First-principles data

Formula, Space group, Functional, Remark, M_tot [μB per formula unit]
RuHCl6, No. 12, r2SCAN+rVV10, -, 0.00
Sn2TeBr2, No. 166, rev-vdW-DF2, -, 0.00
YIrBe, No. 62, DFT-r2SCAN, -, 0.00
Ba2CuTeO6, No. 12, r2SCAN+U, -, 0.00
GeWTe3, P1, r2SCAN+rVV10, -, 0.00
Ca2Rh5B4, No. 69, DFT-r2SCAN, -, 0.00
La2PdAs2, No. 194, r2SCAN+rVV10, -, 0.00
Cu3Au-type Ni3Pt, -, DFT-PBEsol, doubtful, 2.21
Y2Ni5B4, No. 12, DFT-r2SCAN, -, 0.00
ZnGaAlO4, No. 74, DFT-r2SCAN, -, 0.00
LiAl2NbO6, No. 146, DFT-r2SCAN, -, 0.00
Nb6Mo4CoRu, No. 139, HISS, another spin order may be lower, 0.71
Ba3Ni2O5F2, I4/mmm, PBE+U, another spin order may be lower, 2.00
Sn2GeSi, No. 160, DFT-r2SCAN, -, 0.00
NaMoIn2F6, P4/mmm, DFT-HSE06, another spin order may be lower, 3.0
rhombohedral CsGeBr3, -, r2SCAN+rVV10, -, 0.00
Ti2NbB6, No. 191, DFT-r2SCAN, -, 0.00
LiH, Fm-3m, DFT-r2SCAN, -, 0.00
V6MoMn, No. 123, DFT-r2SCAN, -, 0.00
Ca2SnGeTe4, No. 160, r2SCAN+rVV10, -, 0.00
Co3NiIr5Pt, No. 6, DFT-r2SCAN, -, 8.93
Li2WO4, No. 82, DFT-r2SCAN, -, 0.00
Tl2MnGeBr6, No. 148, r2SCAN+U+rVV10, -, 0.00
CdP8Te, Pc, r2SCAN+rVV10, -, 0.00
wurtzite AlSb, -, DFT-HSE06, -, 0.00
Cs3PdF5, No. 62, DFT-r2SCAN, -, 0.00
NH4CdCl3, No. 62, r2SCAN+rVV10, -, 0.00
FeAl15Sb12As4, No. 160, r2SCAN+rVV10, -, 3.00
CoIr2S5, No. 194, r2SCAN+rVV10, the magnetic order is undecided, 1.2
Cd3AsAt3, No. 38, r2SCAN+rVV10, -, 0.00
UMnSi3, No. 107, DFT-r2SCAN, the magnetic order is undecided, 1.26
Be7AlAsTe7, No. 25, r2SCAN+rVV10, -, 0.00